Simulation summary

Q: What does r2SCAN give for Rb2Br3ClF2 (P4mm)?
A: The net magnetization is 0.00 Bohr magnetons per atom.

Q: What does PBEsol give for the Ir overlayer separated from the (110) face of GaP by 2 silicon planes?
A: The log₁₀(midgap DOS) is 13.57 per eV and cm² and the work of separation W_sep is 2.98 J/m^2.

Task: estimate the r2SCAN result for L12 ScAl3 (Pm-3m).
Answer: resistivity ρ at 300 K 6.2 uOhm cm

Task: estimate the optB86b-vdW result for 3R-CuRhO2 (biaxial ε_∥ = +1.6%, (0001) plane).
Answer: computed smallest valence-to-conduction band gap at the same k-point 1.106 eV